Simulation summary

YCu3Te3 (Pnnm, orthorhombic) by r²SCAN shifted to the HSE06 gap → calculated absorption onset relative to the band gap 0.37 eV, direct optical absorption onset E_onset at 10 μm⁻¹ 1.87 eV, linear absorption coefficient (direct transitions, 589 nm) 22 per μm, ideal solar cell efficiency for a 0.5 μm thick absorber with direct absorption only 23.4 %
Tl2TbDyS4 (P2/m) by r²SCAN+rVV10 shifted to the HSE06 gap (remark: 4f levels left out) → calculated absorption onset relative to the band gap 1.17 eV, direct optical absorption onset E_onset at 10 μm⁻¹ 3.73 eV, linear absorption coefficient (direct transitions, 589 nm) 0.00 per μm, ideal solar cell efficiency for a 0.5 μm thick absorber with direct absorption only 1.6 %
BaLaGaSe4 (P21/m) by r²SCAN+rVV10 shifted to the HSE06 gap → calculated absorption onset relative to the band gap 0.99 eV, direct optical absorption onset E_onset at 10 μm⁻¹ 3.42 eV, linear absorption coefficient (direct transitions, 589 nm) 0.00 per μm, ideal solar cell efficiency for a 0.5 μm thick absorber with direct absorption only 4.2 %
Cu5O4(AsO4)2 (P-1, triclinic) by r²SCAN shifted to the HSE06 gap → calculated absorption onset relative to the band gap 0.16 eV, direct optical absorption onset E_onset at 10 μm⁻¹ 2.11 eV, linear absorption coefficient (direct transitions, 589 nm) 9.5 per μm, ideal solar cell efficiency for a 0.5 μm thick absorber with direct absorption only 23.1 %
CdTe (P6422, hexagonal) by r²SCAN+rVV10 shifted to the HSE06 gap → calculated absorption onset relative to the band gap 0.36 eV, direct optical absorption onset E_onset at 10 μm⁻¹ 2.76 eV, linear absorption coefficient (direct transitions, 589 nm) 5.1 per μm, ideal solar cell efficiency for a 0.5 μm thick absorber with direct absorption only 21.7 %
C21H14N2O2 (P-1, triclinic) by r²SCAN+rVV10 shifted to the HSE06 gap → calculated absorption onset relative to the band gap 0.05 eV, direct optical absorption onset E_onset at 10 μm⁻¹ 1.94 eV, ideal solar cell efficiency for a 0.5 μm thick absorber with direct absorption only 23.4 %
K2PuBr2Cl4 (C2/m) by r²SCAN+rVV10 shifted to the HSE06 gap → calculated absorption onset relative to the band gap 0.04 eV, direct optical absorption onset E_onset at 10 μm⁻¹ 3.79 eV, linear absorption coefficient (direct transitions, 589 nm) 0.00 per μm, ideal solar cell efficiency for a 0.5 μm thick absorber with direct absorption only 7.5 %
Rb3PbGe2Cl9 (P-3m1) by r²SCAN shifted to the HSE06 gap + SOC → calculated absorption onset relative to the band gap 0.19 eV, direct optical absorption onset E_onset at 10 μm⁻¹ 2.31 eV, linear absorption coefficient (direct transitions, 589 nm) 5.3 per μm, ideal solar cell efficiency for a 0.5 μm thick absorber with direct absorption only 26.1 %
Ac2AgPuO8 (P-1) by r²SCAN shifted to the HSE06 gap → calculated absorption onset relative to the band gap 0.24 eV, direct optical absorption onset E_onset at 10 μm⁻¹ 2.95 eV, linear absorption coefficient (direct transitions, 589 nm) 0.00 per μm, ideal solar cell efficiency for a 0.5 μm thick absorber with direct absorption only 11.1 %
BiFeO3 (R-3c) by r²SCAN+U shifted to the HSE06 gap → calculated absorption onset relative to the band gap 0.11 eV, direct optical absorption onset E_onset at 10 μm⁻¹ 3.31 eV, linear absorption coefficient (direct transitions, 589 nm) 0.00 per μm, ideal solar cell efficiency for a 0.5 μm thick absorber with direct absorption only 7.4 %
Ba2MgUS6 (P21/c, monoclinic) by r²SCAN+rVV10 shifted to the HSE06 gap → calculated absorption onset relative to the band gap 0.45 eV, direct optical absorption onset E_onset at 10 μm⁻¹ 2.59 eV, linear absorption coefficient (direct transitions, 589 nm) 0.00 per μm, ideal solar cell efficiency for a 0.5 μm thick absorber with direct absorption only 13.0 %
RbPr2CuS4 (Cmcm, orthorhombic) by r²SCAN+rVV10 shifted to the HSE06 gap (remark: 4f levels left out) → calculated absorption onset relative to the band gap 1.14 eV, direct optical absorption onset E_onset at 10 μm⁻¹ 3.35 eV, linear absorption coefficient (direct transitions, 589 nm) 0.80 per μm, ideal solar cell efficiency for a 0.5 μm thick absorber with direct absorption only 13.7 %
Sr2Ag(AsO4)2 (C2/m, monoclinic) by r²SCAN shifted to the HSE06 gap → calculated absorption onset relative to the band gap 0.14 eV, direct optical absorption onset E_onset at 10 μm⁻¹ 2.36 eV, linear absorption coefficient (direct transitions, 589 nm) 0.00 per μm, ideal solar cell efficiency for a 0.5 μm thick absorber with direct absorption only 6.7 %
ordered Sr0.5Ca0.5TcO4 (I-4, tetragonal) by r²SCAN shifted to the HSE06 gap → calculated absorption onset relative to the band gap 0.27 eV, direct optical absorption onset E_onset at 10 μm⁻¹ 2.74 eV, linear absorption coefficient (direct transitions, 589 nm) 2.4 per μm, ideal solar cell efficiency for a 0.5 μm thick absorber with direct absorption only 17.6 %
Li6AmO6 (R-3m) by r²SCAN shifted to the HSE06 gap → calculated absorption onset relative to the band gap 0.68 eV, direct optical absorption onset E_onset at 10 μm⁻¹ 3.48 eV, linear absorption coefficient (direct transitions, 589 nm) 0.00 per μm, ideal solar cell efficiency for a 0.5 μm thick absorber with direct absorption only 2.8 %
C2H8N8O6 (P-1, triclinic) by r²SCAN+rVV10 shifted to the HSE06 gap → calculated absorption onset relative to the band gap 0.01 eV, direct optical absorption onset E_onset at 10 μm⁻¹ 2.81 eV, linear absorption coefficient (direct transitions, 589 nm) 0.00 per μm, ideal solar cell efficiency for a 0.5 μm thick absorber with direct absorption only 9.9 %
Cs4V2Se7 (C2/m, monoclinic) by r²SCAN+rVV10 shifted to the HSE06 gap → calculated absorption onset relative to the band gap 0.05 eV, direct optical absorption onset E_onset at 10 μm⁻¹ 1.72 eV, linear absorption coefficient (direct transitions, 589 nm) 29 per μm, ideal solar cell efficiency for a 0.5 μm thick absorber with direct absorption only 31.1 %
Ca2BeP2 (Cmc21, orthorhombic) by r²SCAN shifted to the HSE06 gap → calculated absorption onset relative to the band gap 1.28 eV, direct optical absorption onset E_onset at 10 μm⁻¹ 2.28 eV, linear absorption coefficient (direct transitions, 589 nm) 5.5 per μm, ideal solar cell efficiency for a 0.5 μm thick absorber with direct absorption only 3.3 %
CdZn3Se4 (P-4m2) by r²SCAN+rVV10 shifted to the HSE06 gap → calculated absorption onset relative to the band gap 0.05 eV, direct optical absorption onset E_onset at 10 μm⁻¹ 3.39 eV, linear absorption coefficient (direct transitions, 589 nm) 0.00 per μm, ideal solar cell efficiency for a 0.5 μm thick absorber with direct absorption only 18.8 %
ScNbIr2Bi2 (Pmn21, orthorhombic) by r²SCAN shifted to the HSE06 gap → calculated absorption onset relative to the band gap 0.22 eV, direct optical absorption onset E_onset at 10 μm⁻¹ 1.81 eV, linear absorption coefficient (direct transitions, 589 nm) 27 per μm, ideal solar cell efficiency for a 0.5 μm thick absorber with direct absorption only 23.5 %
Cs2PbCl4 (I4/mmm, tetragonal) by r²SCAN shifted to the HSE06 gap + SOC → calculated absorption onset relative to the band gap 0.00 eV, direct optical absorption onset E_onset at 10 μm⁻¹ 3.80 eV, linear absorption coefficient (direct transitions, 589 nm) 0.00 per μm, ideal solar cell efficiency for a 0.5 μm thick absorber with direct absorption only 15.0 %
TlAuBr2Cl2 (C2/c, monoclinic) by r²SCAN+rVV10 shifted to the HSE06 gap → calculated absorption onset relative to the band gap 0.00 eV, direct optical absorption onset E_onset at 10 μm⁻¹ 2.41 eV, linear absorption coefficient (direct transitions, 589 nm) 0.00 per μm, ideal solar cell efficiency for a 0.5 μm thick absorber with direct absorption only 14.9 %
K3PrDy2Te6 (C2/m) by r²SCAN+rVV10 shifted to the HSE06 gap (remark: 4f levels left out) → calculated absorption onset relative to the band gap 0.87 eV, direct optical absorption onset E_onset at 10 μm⁻¹ 2.88 eV, linear absorption coefficient (direct transitions, 589 nm) 0.00 per μm, ideal solar cell efficiency for a 0.5 μm thick absorber with direct absorption only 5.1 %
Fr3OI (P63/mmc) by r²SCAN+rVV10 shifted to the HSE06 gap → calculated absorption onset relative to the band gap 0.22 eV, direct optical absorption onset E_onset at 10 μm⁻¹ 4.02 eV, linear absorption coefficient (direct transitions, 589 nm) 0.00 per μm, ideal solar cell efficiency for a 0.5 μm thick absorber with direct absorption only 8.8 %